First-principles data

According to r²SCAN+rVV10, orthorhombic RbSn<sub>3</sub>As<sub>3</sub> in No. 62 has a hull distance of 0.0 meV atom⁻¹, an E<sub>coh</sub> of 3.25 eV/atom, a density of 5.28 g/cm³ and a SOC-corrected formation energy of -0.327 eV/atom.
According to r²SCAN+rVV10, trigonal PbBiInCl<sub>6</sub> in No. 163 has a hull distance of 110 meV atom⁻¹, an E<sub>coh</sub> of 3.01 eV/atom, a density of 4.17 g/cm³ and a SOC-corrected formation energy of -1.124 eV/atom.
At the r2SCAN level, RbAg(NO3)2 in P21/c shows a hull distance of 0.0 meV atom⁻¹, an E<sub>coh</sub> of 3.71 eV/atom and a density of 3.62 g/cm³.
At the r²SCAN+rVV10 level, K3Pm2TbS6 in C2/m (remark: 4f levels left out) shows a hull distance of 2 meV atom⁻¹ and a density of 3.95 g/cm³.
According to r2SCAN, cubic Cs<sub>2</sub>TlCuF<sub>6</sub> in No. 225 has a hull distance of 26 meV atom⁻¹, an E<sub>coh</sub> of 3.64 eV/atom, a density of 5.86 g/cm³ and a SOC-corrected formation energy of -2.356 eV/atom.
At the r²SCAN+rVV10 level, orthorhombic GdPoI in No. 59 shows a hull distance of 9 meV atom⁻¹, an E<sub>coh</sub> of 4.16 eV/atom, a density of 6.81 g/cm³ and a SOC-corrected formation energy of -1.362 eV/atom.
According to r2SCAN, BaZn(TeO3)Cl2 in Pnma has a hull distance of 0.0 meV atom⁻¹, an E<sub>coh</sub> of 4.05 eV/atom, a density of 4.42 g/cm³ and a SOC-corrected formation energy of -1.931 eV/atom.
At the r2SCAN level, Sr3ZrTi2O9 in P-3m1 shows a hull distance of 21 meV atom⁻¹, an E<sub>coh</sub> of 6.55 eV/atom and a density of 5.19 g/cm³.
According to r²SCAN+U, CeMo3(BO3)4 in R32 has a hull distance of 27 meV atom⁻¹ and a density of 4.89 g/cm³.
At the r²SCAN+rVV10 level, monoclinic C<sub>2</sub>H<sub>4</sub>Cl<sub>2</sub>HgN<sub>4</sub> in No. 14 shows a hull distance of 272 meV atom⁻¹, an E<sub>coh</sub> of 3.82 eV/atom, a density of 3.37 g/cm³ and a SOC-corrected formation energy of -0.177 eV/atom.
According to r2SCAN, triclinic CuZn<sub>4</sub>(TeO<sub>3</sub>)<sub>4</sub>Cl<sub>2</sub> in No. 2 has a hull distance of 0.0 meV atom⁻¹, an E<sub>coh</sub> of 3.69 eV/atom, a density of 4.87 g/cm³ and a SOC-corrected formation energy of -1.268 eV/atom.
According to r2SCAN, cubic silicon(IV) oxide in No. 230 has a hull distance of 14 meV atom⁻¹, an E<sub>coh</sub> of 6.46 eV/atom and a density of 2.30 g/cm³. When SiO2 (phase not stated) is measured, the cohesive energy is 445.8 kcal/mol (crystalline) and the density is 2.65 g/cm³ (crystalline).